Simulation summary

| Crystal | Space group | Method | Result |
|---|---|---|---|
| monoclinic GdAsO3 | No. 14 | DFT (r2SCAN) | cell volume V 259.6 Å³; number of formula units Z 4 |
| EuGa2 | P63/mmc | DFT (r2SCAN) | cell volume V 133.4 Å³; number of formula units Z 2 |
| potassium blue bronze (K3Mo10O30) | - | HSEsol | cell volume V (86 atoms) 1203 Å³; volume per atom 13.99 Å³ |
| monoclinic Sr2TeSeV4O16 | No. 12 | DFT (PBEsol) | cell volume V (Z = 2) 724.5 Å³; volume per atom 15.09 Å³ |